DFT results

## NiAl3:Co,Sb (2 Co_Ni per 8 Ni sites, 7 Sb_Al per 24 Al sites)
r²SCAN results
remark: it fails the test of stability
ΔV/V on formation from the elements: -10.20 %
formation enthalpy: -0.1964 eV/atom
formation energy relative to competing phases: 0.2757 eV/atom

## Ni3Sn4 with Au on 1 of 9 Ni sites and Sb on 1 of 12 Sn sites
r²SCAN results
ΔV/V on formation from the elements: -11.7 %
formation enthalpy: -0.224 eV/atom
formation energy relative to competing phases: 0.016 eV/atom

## Ni3In7 with Au on 1 of 6 Ni sites and Sn on 7 of 14 In sites
r²SCAN results
remark: it fails the test of stability
ΔV/V on formation from the elements: -8.44 %
formation enthalpy: -0.130 eV/atom
formation energy relative to competing phases: 0.064 eV/atom

## Cu5Sn4 with 6/12 substitution of Sn atoms by Ga
r²SCAN results
ΔV/V on formation from the elements: -5.93 %
formation enthalpy: -0.0641 eV/atom
formation energy relative to competing phases: 0.0266 eV/atom